Simulation summary

ZnSb (space group P2_1/c) was studied in r2SCAN+rVV10, where its elastic constant (C46) equals -2.7 GPa.

Within PBEsol, Ti2Co3Al (space group P4/mmm) (biaxially strained by -0.75% in the (001) plane) is found to have an energy relative to the unstrained cell of 1.550 meV/atom and a mean in-plane stress, positive in tension of -2.018 GPa.

Within TASK, HgInGaTe4 (space group I-4) is found to have a theoretical band gap of 1.5 eV.

Within r²SCAN, ZrRu2Zn (space group P4/mmm) is found to have a permittivity at 633 nm (ε1) of 2.8 and a permittivity at 633 nm (ε2) of 9.9.

Within r2SCAN+rVV10 with HSE06 band edges, MoTeS on MoSi2N4 (remark: this method failed a lab check: barrier for holes) is found to have a hole barrier from the lower sheet into the upper of 0.249 eV.

Within r²SCAN, orthorhombic LaLuO3 (+2% strain applied along the [100] axis) is found to have a volume of 15 Å³ per atom.

Within r²SCAN, KNaLi2(SO4)2 (space group P2_12_12_1) is found to have an energy above hull of 0.0 meV/atom, a cohesive energy of 4.44 eV/atom and a density of 2.47 g/cm³.

amorphous In75Hf20Ga5 oxide was studied in r2SCAN+rVV10 (remark: a learned potential made the glass; this method failed its lab check; its conductivities tend to be low), where its Allen-Feldman thermal conductivity (100 K) equals 0.447 W/(m K), its Allen-Feldman thermal conductivity (150 K) equals 0.592 W/(m K), its Allen-Feldman thermal conductivity (200 K) equals 0.693 W/(m K), its Allen-Feldman thermal conductivity (250 K) equals 0.763 W/(m K), its Allen-Feldman thermal conductivity (400 K) equals 0.870 W/(m K) and its Allen-Feldman thermal conductivity (500 K) equals 0.901 W/(m K).

C14H10CdN12S2 (space group C2/c) was studied in r2SCAN+rVV10, where its nearest neighbours (C–H) equals 1.08 Å, its nearest neighbours (C–N) equals 1.17 Å, its nearest neighbours (C–S) equals 1.63 Å and its nearest neighbours (Cd–N) equals 2.29 Å.

Within HSE06, a complex of a F atom occupying an O lattice site and a Ge vacancy in α-quartz GeO2 (remark: a lower state of F_O–v_Ge(+2) may be missing; F_O–v_Ge can rearrange into a lower defect; shallow levels aren't counted) is found to have a highest stable charge of 2 e.

Within r²SCAN, Si on C's site next to vanadium (V, which isn't a vacancy) on Si's site in 4H-SiC (space group P63mc) is found to have a binding energy (positive if they attract) (Si_C(+1) + V_Si(+1) → Si_C–V_Si(+2)) of 0.90 eV, a binding energy (positive if they attract) (Si_C(0) + V_Si(+1) → Si_C–V_Si(+1)) of 1.01 eV, a binding energy (positive if they attract) (Si_C(0) + V_Si(0) → Si_C–V_Si(0)) of 0.81 eV and a binding energy (positive if they attract) (Si_C(0) + V_Si(-1) → Si_C–V_Si(-1)) of 0.66 eV.

Sc2AlN3 (space group P2/m) was studied in PET-OMAD-S (machine-learned potential), where its formation energy equals -1.8 eV per atom.

Within r2SCAN + spin-orbit coupling, holes in the valence band of La3ONS2 (space group C2/m) is found to have a Seebeck coefficient at 900 K (doping 1e+18 per cm³) of 810 μV/K, a Seebeck coefficient at 900 K (doping 1e+19 per cm³) of 612 μV/K, a Seebeck coefficient at 900 K (doping 1e+20 per cm³) of 413 μV/K and a Seebeck coefficient at 900 K (doping 1e+21 per cm³) of 213 μV/K.

Y2ScAu3O6 (space group C2/m) was studied in MACE-MPA-0 (machine-learned potential), where its lowest optical phonon at the zone centre (negative if imaginary) equals 44.89 cm⁻¹.

Within mBEEF, Pb2HgSnSe4 (space group P2/m) is found to have a volume of 27 Å³ per atom.

ErHCl (space group R-3m) was studied in r2SCAN + spin-orbit coupling (remark: The undoped crystal's own electrons and holes change the coefficient by 10 μV/K or more up to 10²⁰ per cm³ at 300 K, up to 10²⁰ at 600 K and up to 10²¹ at 900 K, and the second set's often at heavier doping and lower temperature too. Those values, of which some even have their sign reversed, hang on the overlap, and on giving electrons and holes the same relaxation time. r2SCAN can close a real gap. In the DFT code and without spin-orbit coupling, HSE06 gives these bands no gap), where its undoped Seebeck coefficient (300 K) equals -23 μV/K, its undoped Seebeck coefficient (600 K) equals -33 μV/K and its undoped Seebeck coefficient (900 K) equals -36 μV/K.